First-principles data

Task: estimate the r2SCAN result for MnNi2Pd2Cu3 (space group P4mm) (1:1 superlattice).
Answer: near-Fermi-level density of states (DOS, window half-width ≈ 0.4 eV) 0.779 states/eV per atom, spin polarisation of the electronic states near the Fermi level -27.40 % and largest local spin magnetic moment μ_spin 3.696 μB

Task: estimate the DD-RSH-CAM result for the Ti(Al) defect in dialuminum triselenide (space group Cc) (4a position with (x, y, z) = (0, 0.07, 0)).
Answer: (+/0) defect level above the top of the valence band 0.18 eV, donor ionization energy (+/0) 3.31 eV, acceptor ionization energy (0/-) 2.25 eV and (0/-) defect level below the bottom of the conduction band 1.25 eV

Q: What does r2SCAN give for MgZrN2 (space group R-3m)?
A: The atomic volume is 11.5 A^3/atom.

Task: estimate the r2SCAN result for LiInAs2O7 (space group C2).
Answer: number of electrons in occupied 5s states per In atom 0.5, occupied In 5s band center relative to the valence band maximum -5.33 eV, number of electrons in occupied 5p states per In atom 0.7, occupied In 5p band center relative to the valence band maximum -3.59 eV, number of electrons in occupied 4s states per As atom 0.5 and occupied As 4s band center relative to the valence band maximum -8.34 eV

Q: What does MACE-MPA-0 (machine-learned potential) give for Hg2Zn4SeTe5 (space group P3m1)?
A: The second-order elastic constant C44 is 15.84 GPa, the ν (Hill average) is 0.315, the isotropic aggregate V_P is 3.300 km s⁻¹, the v_t (polycrystal) is 1.715 km s⁻¹ and the Debye temperature from elastic constants is 181.6 K.

Q: What does r2SCAN+rVV10 give for amorphous GeAsSe (atomic ratio Ge:As:Se = 26:36:38) (remark: a learned potential made the glass)?
A: The density is 4.574 g/cm³, the modulus of elasticity in tension is 24.844 GPa, the average CN is 2.877, the mean nearest-neighbour bond distance is 2.443 Å and the energy of formation is -0.052 eV per atom.

Task: estimate the r2SCAN+rVV10 shifted to the HSE06 gap result for C4H18B2P2 (space group P2_1/c).
Answer: threshold energy for direct absorption of 1 per micrometer 6.94 eV, theoretical E_onset − E_g 0.12 eV, threshold energy for direct absorption of 10 per micrometer 7.07 eV, direct contribution to the absorption coefficient at 589 nm 0.00 per μm and ideal PCE at 0.5 μm absorber thickness (direct transitions only) 0.0 %

Q: What does HSE06 give for Ni2Al3 (space group I4/mmm)?
A: The near-Fermi-level density of states (DOS, window half-width ≈ 0.2 eV) is 0.184 states/eV per atom.